Zn3SeTe2 [P3m1, trigonal] by PET-OMat-S (machine-learned potential) → mean atomic volume 27.6 A^3/atom
ordered GeI0.5Cl3.5 [Cm, monoclinic] by PBEsol, on the structure from rev-vdW-DF2 → PBEsol high-frequency dielectric constant 2.92